First-principles data

CAsF5N2OSe2 [P21/c] (on the lattice of CAsF5N2OS2) was studied in HSE06+D3 (remark: doubtful), where its hole effective mass (harmonic mean over directions) equals 8.665 mₑ.
NiSrBa2O4 [C2/c, no. 15] was studied in DFT (r2SCAN) (remark: doubtful), where its hole effective mass (harmonic mean over directions) equals 4.396 mₑ.